Computed values

Crystal	Space group	Method	Plasma frequency [eV]	Rms Fermi velocity [×10⁵ m/s]	Resistivity times mean free path [×10⁻¹⁶ Ω m²]	Lowest plasma frequency [eV]	Highest plasma frequency [eV]	Resistivity times mean free path along best axis [×10⁻¹⁶ Ω m²]
ZnIrNb2	No. 47	DFT (r2SCAN)	5.71	5.93	9.67	5.48	5.86	9.02